Calculated properties

Task: estimate the r2SCAN+rVV10 result for Cs₂UO₂Br₄ (P2₁/c).
Answer: highest phonon frequency 932 cm-1, highest longitudinal phonon frequency at gamma 932 cm-1, mean phonon frequency 158 cm-1, Debye temperature of the mean phonon frequency 303 K, widest phonon gap 569 cm-1 and zero point energy 29.3 meV/atom

Q: What does DFT-r2SCAN give for Ba2PdF6 (Cmce)?
A: The highest phonon frequency is 563 cm-1, the highest longitudinal phonon frequency at gamma is 563 cm-1, the mean phonon frequency is 212 cm-1, the Debye temperature of the mean phonon frequency is 407 K, the widest phonon gap is 101 cm-1 and the zero point energy is 39.5 meV/atom.

Task: estimate the DFT-r2SCAN result for Ba₃Y₂F₁₂ (P4/mbm).
Answer: highest phonon frequency 478 cm-1, highest longitudinal phonon frequency at gamma 470 cm-1, mean phonon frequency 221 cm-1, Debye temperature of the mean phonon frequency 424 K, widest phonon gap 0 cm-1 and zero point energy 41.1 meV/atom

Q: What does r2SCAN+U+rVV10 give for Na₃Fe₂Cl₈ (C2/m) (remark: has imaginary modes; may be too low, without LO-TO splitting)?
A: The highest phonon frequency is 368 cm-1.